First-principles data

formula, space group, functional, result
HgMg5Se4Te2, "P3m1, #156", WC, conventional cell volume (12 atoms) 348.8 Å³
Al2InY, "P4/mmm, #123", GGA-PBEsol, cell volume 81.49 Å³; number of atoms in the cell 4